First-principles data

PBE predicts that MgAg2Au (Fm-3m) has a volume of the conventional unit cell (Z = 4) of 287.3 Å³.

PBEsol predicts that L21 Ni₂CuSn has a volume of the conventional unit cell of 205.2 Å³ and a number of formula units Z of 4.